Simulation summary

MnCo5Ga6 (Immm) was studied in r²SCAN, where its states at the Fermi level per eV per atom of its element (Mn 3d) equals 0.45, its states at the Fermi level per eV per atom of its element (Co 3d) equals 0.46, its states at the Fermi level per eV per atom of its element (Ga 4s) equals 0.014 and its states at the Fermi level per eV per atom of its element (Ga 4p) equals 0.12.
Ti₄Sc₂Ge₃N₃ (#15) was studied in r²SCAN, where its states at the Fermi level per eV per atom of its element (Sc 3d) equals 0.47, its states at the Fermi level per eV per atom of its element (Ti 3d) equals 0.91, its states at the Fermi level per eV per atom of its element (Ge 4s) equals 0.025, its states at the Fermi level per eV per atom of its element (Ge 4p) equals 0.23 and its states at the Fermi level per eV per atom of its element (N 2p) equals 0.055.
Within r²SCAN, Ag₂NiMg₄ (#166) is found to have a states at the Fermi level per eV per atom of its element (Ni 3d) of 0.42 and a states at the Fermi level per eV per atom of its element (Ag 4d) of 0.022.
Within r²SCAN, Ga₂Ag₄La₃ (#12) is found to have a states at the Fermi level per eV per atom of its element (La 5d) of 1.01, a states at the Fermi level per eV per atom of its element (La 4f) of 0.15, a states at the Fermi level per eV per atom of its element (Ag 4d) of 0.075, a states at the Fermi level per eV per atom of its element (Ga 4s) of 0.032 and a states at the Fermi level per eV per atom of its element (Ga 4p) of 1.30.
Within r²SCAN, Sc6C2OS3 (C2/m) is found to have a states at the Fermi level per eV per atom of its element (Sc 3d) of 0.53, a states at the Fermi level per eV per atom of its element (C 2p) of 0.059, a states at the Fermi level per eV per atom of its element (O 2p) of 0.037 and a states at the Fermi level per eV per atom of its element (S 3p) of 0.056.
Within r²SCAN, CoLaSb₃ (#57) is found to have a states at the Fermi level per eV per atom of its element (La 5d) of 0.28, a states at the Fermi level per eV per atom of its element (La 4f) of 0.076, a states at the Fermi level per eV per atom of its element (Co 3d) of 0.70, a states at the Fermi level per eV per atom of its element (Sb 5s) of 0.032 and a states at the Fermi level per eV per atom of its element (Sb 5p) of 0.25.
Ga₂IrLa₈ (#12) was studied in r²SCAN, where its states at the Fermi level per eV per atom of its element (La 5d) equals 0.82, its states at the Fermi level per eV per atom of its element (La 4f) equals 0.10, its states at the Fermi level per eV per atom of its element (Ir 5d) equals 0.37, its states at the Fermi level per eV per atom of its element (Ga 4s) equals 0.020 and its states at the Fermi level per eV per atom of its element (Ga 4p) equals 0.20.
RuCaB₄ (#55) was studied in r²SCAN, where its states at the Fermi level per eV per atom of its element (Ca 3d) equals 0.14, its states at the Fermi level per eV per atom of its element (Ru 4d) equals 1.15 and its states at the Fermi level per eV per atom of its element (B 2p) equals 0.15.
FeCr₂V (#216) was studied in r²SCAN, where its states at the Fermi level per eV per atom of its element (V 3d) equals 0.44, its states at the Fermi level per eV per atom of its element (Cr 3d) equals 0.36 and its states at the Fermi level per eV per atom of its element (Fe 3d) equals 0.27.
Within r²SCAN, LaNi4In6 (I-42m) is found to have a states at the Fermi level per eV per atom of its element (La 5d) of 0.40, a states at the Fermi level per eV per atom of its element (La 4f) of 0.026, a states at the Fermi level per eV per atom of its element (Ni 3d) of 0.45, a states at the Fermi level per eV per atom of its element (In 5s) of 0.016 and a states at the Fermi level per eV per atom of its element (In 5p) of 0.18.
Within r²SCAN, Al₂ZnPt₂RhZr₃ (#38) is found to have a states at the Fermi level per eV per atom of its element (Zr 4d) of 0.84, a states at the Fermi level per eV per atom of its element (Rh 4d) of 0.44, a states at the Fermi level per eV per atom of its element (Pt 5d) of 0.19, a states at the Fermi level per eV per atom of its element (Zn 3d) of 0.010 and a states at the Fermi level per eV per atom of its element (Al 3p) of 0.49.
Pm₂Pr₃CeN₆ (#12) was studied in r²SCAN, where its states at the Fermi level per eV per atom of its element (Ce 5d) equals 0.14, its states at the Fermi level per eV per atom of its element (Ce 4f) equals 1.02, its states at the Fermi level per eV per atom of its element (Pr 5d) equals 0.29, its states at the Fermi level per eV per atom of its element (Pm 5d) equals 0.24 and its states at the Fermi level per eV per atom of its element (N 2p) equals 0.038.
Within r²SCAN, NbGaCe₂N₅ (#36) is found to have a states at the Fermi level per eV per atom of its element (Ce 5d) of 0.068, a states at the Fermi level per eV per atom of its element (Ce 4f) of 1.29, a states at the Fermi level per eV per atom of its element (Ga 4s) of 0.001, a states at the Fermi level per eV per atom of its element (Ga 4p) of 0.003, a states at the Fermi level per eV per atom of its element (Nb 4d) of 0.23 and a states at the Fermi level per eV per atom of its element (N 2p) of 0.021.
Ce3NiPt2InSn2 (Amm2) was studied in r²SCAN, where its states at the Fermi level per eV per atom of its element (Sn 5s) equals 0.017 and its states at the Fermi level per eV per atom of its element (Sn 5p) equals 0.16.
InPt₄La₂Ge₃ (#115) was studied in r²SCAN, where its states at the Fermi level per eV per atom of its element (La 5d) equals 0.73, its states at the Fermi level per eV per atom of its element (La 4f) equals 0.092, its states at the Fermi level per eV per atom of its element (Pt 5d) equals 0.34, its states at the Fermi level per eV per atom of its element (In 5s) equals 0.043, its states at the Fermi level per eV per atom of its element (In 5p) equals 0.43 and its states at the Fermi level per eV per atom of its element (Ge 4s) equals 0.041.
Within r²SCAN, Al₇Pd₂Mg₃ (#166) is found to have a states at the Fermi level per eV per atom of its element (Pd 4d) of 0.16 and a states at the Fermi level per eV per atom of its element (Al 3p) of 0.36.
Within r2SCAN+rVV10, Sr₂GeSbTe₅ (#36) is found to have a states at the Fermi level per eV per atom of its element (Te 5p) of 0.18.
BiIn₂Mg₈ (#12) was studied in r²SCAN, where its states at the Fermi level per eV per atom of its element (In 5s) equals 0.11, its states at the Fermi level per eV per atom of its element (In 5p) equals 0.50, its states at the Fermi level per eV per atom of its element (Bi 6s) equals 0.028 and its states at the Fermi level per eV per atom of its element (Bi 6p) equals 0.38.
Within r²SCAN, LuMgAu2 (Fm-3m) is found to have a states at the Fermi level per eV per atom of its element (Lu 5d) of 0.84, a states at the Fermi level per eV per atom of its element (Lu 4f) of 0.001 and a states at the Fermi level per eV per atom of its element (Au 5d) of 0.071.
Co₂La₅B₆ (#166) was studied in r²SCAN, where its states at the Fermi level per eV per atom of its element (La 5d) equals 0.55, its states at the Fermi level per eV per atom of its element (La 4f) equals 0.076, its states at the Fermi level per eV per atom of its element (Co 3d) equals 0.36 and its states at the Fermi level per eV per atom of its element (B 2p) equals 0.092.
Pd₂NbMg (#123) was studied in r²SCAN, where its states at the Fermi level per eV per atom of its element (Nb 4d) equals 1.04 and its states at the Fermi level per eV per atom of its element (Pd 4d) equals 0.23.
Within r²SCAN, Ru₆WV₅ (#10) is found to have a states at the Fermi level per eV per atom of its element (V 3d) of 0.90, a states at the Fermi level per eV per atom of its element (W 5d) of 0.67 and a states at the Fermi level per eV per atom of its element (Ru 4d) of 0.42.
Within r²SCAN, GaInIrCa (#12) is found to have a states at the Fermi level per eV per atom of its element (Ca 3d) of 0.30, a states at the Fermi level per eV per atom of its element (Ir 5d) of 0.46, a states at the Fermi level per eV per atom of its element (In 5s) of 0.063, a states at the Fermi level per eV per atom of its element (In 5p) of 0.45, a states at the Fermi level per eV per atom of its element (Ga 4s) of 0.052 and a states at the Fermi level per eV per atom of its element (Ga 4p) of 0.45.
WCaB₄ (#191) was studied in r²SCAN, where its states at the Fermi level per eV per atom of its element (Ca 3d) equals 0.14, its states at the Fermi level per eV per atom of its element (W 5d) equals 0.46 and its states at the Fermi level per eV per atom of its element (B 2p) equals 0.093.
Within r²SCAN, Rh₂BaP₄ (#139) is found to have a states at the Fermi level per eV per atom of its element (Ba 5d) of 0.32, a states at the Fermi level per eV per atom of its element (Rh 4d) of 0.73 and a states at the Fermi level per eV per atom of its element (P 3p) of 0.25.
La6ZnSe5 (C2/m) was studied in r2SCAN+rVV10, where its states at the Fermi level per eV per atom of its element (La 5d) equals 0.68, its states at the Fermi level per eV per atom of its element (La 4f) equals 0.14, its states at the Fermi level per eV per atom of its element (Zn 3d) equals 0.014 and its states at the Fermi level per eV per atom of its element (Se 4p) equals 0.075.
Within r²SCAN, In₂Pd₈Se (#71) is found to have a states at the Fermi level per eV per atom of its element (Pd 4d) of 0.34, a states at the Fermi level per eV per atom of its element (In 5s) of 0.081, a states at the Fermi level per eV per atom of its element (In 5p) of 0.29 and a states at the Fermi level per eV per atom of its element (Se 4p) of 0.56.
Within r²SCAN, In₂Zn₂Sr (#139) is found to have a states at the Fermi level per eV per atom of its element (Sr 4d) of 0.48, a states at the Fermi level per eV per atom of its element (Zn 3d) of 0.008, a states at the Fermi level per eV per atom of its element (In 5s) of 0.058 and a states at the Fermi level per eV per atom of its element (In 5p) of 0.40.
Within r²SCAN, Ti3Zn2Al (P4/mmm) is found to have a states at the Fermi level per eV per atom of its element (Ti 3d) of 0.65, a states at the Fermi level per eV per atom of its element (Zn 3d) of 0.013 and a states at the Fermi level per eV per atom of its element (Al 3p) of 0.11.
Within r²SCAN, Zn₄CuLa (#187) is found to have a states at the Fermi level per eV per atom of its element (La 5d) of 0.93, a states at the Fermi level per eV per atom of its element (La 4f) of 0.12, a states at the Fermi level per eV per atom of its element (Cu 3d) of 0.083 and a states at the Fermi level per eV per atom of its element (Zn 3d) of 0.008.
Mn₄NbTa₃ (#47) was studied in r²SCAN, where its states at the Fermi level per eV per atom of its element (Ta 5d) equals 0.12, its states at the Fermi level per eV per atom of its element (Nb 4d) equals 0.16 and its states at the Fermi level per eV per atom of its element (Mn 3d) equals 0.22.
Cu₂Ni₂Ca₃As₄ (#164) was studied in r²SCAN, where its states at the Fermi level per eV per atom of its element (Ca 3d) equals 0.19, its states at the Fermi level per eV per atom of its element (Ni 3d) equals 0.71, its states at the Fermi level per eV per atom of its element (Cu 3d) equals 0.11, its states at the Fermi level per eV per atom of its element (As 4s) equals 0.014 and its states at the Fermi level per eV per atom of its element (As 4p) equals 0.34.